Calculations on Mo2C(010) [Pbcn] grown on Al2O3(01-12) [R-3c] with r2SCAN+rVV10 yield a shortest interatomic distance across the interface of 2.13 Å and an interface dipole Δ of 0.376 eV.
Calculations on BaMgTiSe4 [P4/nbm, no. 125] with SevenNet-0 (machine-learned potential) yield a lowest q = 0 optical phonon frequency ν_opt (minus sign if imaginary) of 30.90 cm-1.
Calculations on Sc3GaO6 [Cmc2_1, no. 36] with r²SCAN yield a high-frequency dielectric constant ε_∞ of 4.38, an ionic dielectric constant ε_ion of 12.5, an index of refraction of 2.09, a refractive index anisotropy (Δn) of 0.052, a below-bandgap Fresnel reflectance of 0.125 and a clamped-ion polarisability of 14.0 Å³ per formula unit.
Calculations on a sheet of CaHI [P4/nmm, no. 129] (1-layer-thick film) with HSE06+D3 yield a cleaving energy of 0.17 J/m^2.
Calculations on Ir2CuNi [I-4m2, no. 119] with GGA-PBEsol yield a lowest q = 0 optical phonon frequency ν_opt (minus sign if imaginary) of 144.6 cm-1.
Calculations on TiRhNi4 [F-43m, no. 216] with GGA-PBEsol yield a volume per atom of 11.6 Å³/atom.
Calculations on Pd3Pt [Cmmm] with r²SCAN yield a μ_0M_s of 0.31 T and a spin polarization at the Fermi level of -51 %.
Calculations on mitrofanovite Pt3Te4 with vdW-DF3-opt1 (remark: doubtful: it includes the strain energy of another functional's geometry) yield a ΔE_f of -0.32 eV/atom.